Calculated properties

r2SCAN + spin-orbit coupling predicts that hole-type charge carriers in Bi3InSe6 (#160) (remark: The undoped crystal's own electrons and holes change the coefficient by 10 μV/K or more up to 10¹⁸ per cm³ at 300 K, up to 10¹⁹ at 600 K and up to 10²⁰ at 900 K, and the second set's often at heavier doping and lower temperature too. Those values, of which some even have their sign reversed, hang on the gap, and on giving electrons and holes the same relaxation time. r2SCAN usually makes a gap too narrow. HSE06 gives these bands a gap of 0.29 eV) has a highest power factor over relaxation time (300 K) of 6.8 ×10¹⁰ W/(m K² s) and a highest power factor over relaxation time (600 K) of 16 ×10¹⁰ W/(m K² s).

HSE06 + spin-orbit coupling predicts that holes in Ga4SbAs3 (P-43m) has a highest power factor over relaxation time (with a coefficient of at least 100 microvolt per K, 300 K) of 4.8 ×10¹⁰ W/(m K² s), a highest power factor over relaxation time (with a coefficient of at least 100 microvolt per K, 600 K) of 18 ×10¹⁰ W/(m K² s) and a highest power factor over relaxation time (with a coefficient of at least 100 microvolt per K, 900 K) of 42 ×10¹⁰ W/(m K² s).